Simulation summary

crystal	space group	system	measured	method	remark	result
monoclinic Rb2Ag2SrCl6	C2/m	-	-	DFT-HSE06	-	computed band gap 4.4 eV
monoclinic Ag2CdGeTeSe3	Cm	-	-	r2SCAN+rVV10	-	mean phonon frequency (Ag) 76 cm-1; mean phonon frequency (Cd) 90 cm-1; mean phonon frequency (Ge) 188 cm-1; mean phonon frequency (Te) 109 cm-1; mean phonon frequency (Se) 147 cm-1
monoclinic GdNbO4	C2/c	+3% biaxial strain parallel to (001), zero out-of-plane strain	-	DFT-r2SCAN	-	magnetic moment 1.2 μB/atom
orthorhombic Ti2Co2Ni	Cmcm	-	-	DFT-r2SCAN	-	states at the Fermi level 0.57 per eV per atom
orthorhombic YF3	Pnma	-	formation enthalpy = -410.7 kcal/mol, or -4.452 eV/atom (orthorhombic, 298 K)	DFT-PBEsol	-	formation energy -4.2 eV/atom
monoclinic Cu3Te2S2	C2/m	-	-	DFT-r2SCAN	-	interband ε2 (0.5 eV) 24; interband ε2 (0.75 eV) 21; interband ε2 (1 eV) 20; interband ε2 (1.25 eV) 22; interband ε2 (1.5 eV) 21; interband ε2 (2 eV) 17
V2O5	C2/m	Cl on O's site, site 4i at 0.15 0 0.48, in equilibrium with the phases into which the crystal would decompose	-	r2SCAN+rVV10 with HSE06 band edges	further charges may be stable	formation energy with Fermi level at valence band top (charge 0) 1.81 eV
HgP2	C2/m	-	-	r2SCAN+rVV10	-	layer electron affinity 4.67 eV; layer thickness between outermost nuclei 1.41 Å; layer spacing in the crystal 3.49 Å; shortest contact between layers 3.32 Å
monoclinic RaMnOsO6	C2	-	-	r2SCAN+U	-	hole mass (along a) 2.5 m_e; hole mass (along b) 23 m_e
SiS2	P21/c	-	SiS2 (Ibam): cohesive energy = 4.21 eV per atom (heats of formation); SiS2 (orthorhombic, Ibam): density = 2.02 g/cm³	r2SCAN+rVV10	-	energy above hull 0.0 meV/atom; cohesive energy 4.41 eV/atom; density 2.09 g/cm³
tetragonal K2TeO2F4	I4/m	at the lattice parameters of Rb2TeO2F4	-	SevenNet-l3i5 (machine-learned potential)	-	elastic constant C44 4.30 GPa; Poisson's ratio (Hill average) 0.196; longitudinal speed of sound in a polycrystal 2.179 km/s; transverse speed of sound in a polycrystal 1.340 km/s; elastic Debye temperature 160.1 K
Sc6Ni2Rh	Immm	-	-	DFT-r2SCAN	-	magnetic moment 0.0 μB/atom
Rb2CdUTe4	P2/m	-	-	DFT-HSE06	-	computed band gap 1.4 eV
monoclinic Li3NbO4	P2/c	-	-	DFT-r2SCAN	-	distance to the next valence band 0.05 eV
orthorhombic In6PSb5	Pmmm	-	-	DFT-PBEsol	-	density of states within about 0.4 eV of the Fermi level 0.531 states/eV per atom
Tm2Ti2O7	Fd-3m	interstitial H	-	r2SCAN with HSE06 band edges	further charges may be stable	zero phonon line (hole capture at charge -1) 2.86 eV; relaxation energy (hole capture at charge -1) 2.47 eV
MgAg5Ga6	C2/m	-	-	DFT-r2SCAN	-	permittivity at 633 nm (ε1) -20; permittivity at 633 nm (ε2) 17
HfTiNiRh	F-43m	-	-	DFT-r2SCAN	metallic, and in good metals electrons carry most of the heat	longitudinal sound speed 4.35 km/s; minimum lattice thermal conductivity 0.64 W/(m K)
tetragonal Hg4SSeTe2	I-42m	-	-	PET-OMat-S+D3(BJ) (machine-learned potential)	-	lowest optical phonon at the zone centre (negative if imaginary) 10.56 cm⁻¹
K3La2CeSe6	C2/m	-	-	r2SCAN+rVV10	-	electron mass (at 2° from a) 9.1 m_e; electron mass (along b) 9.6 m_e; electron mass (at 2° from the normal to the ab plane) 17 m_e
orthorhombic FeCo5Al3Si3	Imm2	-	-	TM	-	density of states within about 0.4 eV of the Fermi level 0.365 states/eV per atom; spin polarisation near the Fermi level 52.03 %; largest spin moment on one atom 0.679 μB
tetragonal Ni2RhInB	P4/mmm	-	-	DFT-r2SCAN	-	volume 12 Å³/atom
triclinic Dy2Cu(SO4)2(TeO3)2	P-1	-	-	r2SCAN+U	-	mean spins with what they induce (Cu) 1 μB
triclinic ordered Hf0.875Zr0.125O2	P-1	-	-	r2SCAN + spin-orbit coupling	-	valence spin splitting 0.00 meV; valence spin splitting coefficient α 0.00 eV Å; conduction spin splitting 0.00 meV; conduction spin splitting coefficient α 0.00 eV Å
MoSe2/MoSSe bilayer	-	-	-	r2SCAN+rVV10	-	binding energy 17.4 meV/Å²; spacing 3.55 Å; interface dipole 0.00516 eV
La8Ga16O35Se	C2	-	-	r2SCANh	-	volume 13 Å³/atom
monoclinic MnPt2Te6	C2/m	-	-	r2SCAN + spin-orbit coupling	-	magnetic anisotropy energy 1.4 meV per magnetic atom; spin magnetisation 0.16 T
Mg2MnSc2S6	C2/m	-	-	DFT-r2SCAN	-	highest phonon frequency 384 cm-1; highest longitudinal phonon frequency at gamma 384 cm-1; mean phonon frequency 216 cm-1; Debye temperature of the mean phonon frequency 414 K; widest phonon gap 0 cm-1; zero point energy 40.1 meV/atom
orthorhombic Fe3Si	Immm	-	-	DFT-r2SCAN	-	interband ε2 (0.5 eV) 52; interband ε2 (0.75 eV) 33; interband ε2 (1 eV) 28; interband ε2 (1.25 eV) 24; interband ε2 (1.5 eV) 22; interband ε2 (2 eV) 19
KCrSn2Br8	P-1	-	-	r2SCAN+U+rVV10	-	electron mass (along [101]) 0.93 m_e; electron mass (at 12° from the normal to the ac plane) 15 m_e; electron mass (at 17° from [1−1−1]) 24 m_e
cubic Cs2PbNiCl6	Fm-3m	-	-	r2SCAN+U+rVV10 shifted to the HSE06 gap	-	refractive index at long wavelengths 1.91; electronic permittivity 3.64; refractive index at 589 nm 1.98; Abbe number 16; onset of direct absorption at 1 per μm 3.48 eV; computed onset above band gap 0.09 eV
tetragonal CoNiAu2Sn8	I4/mmm	-	-	DFT (LDA)	doubtful: it includes the strain energy of another functional's geometry	energy of mixing from CoAuSn4 and NiAuSn4 in the P4/mmm structure -0.213 meV/atom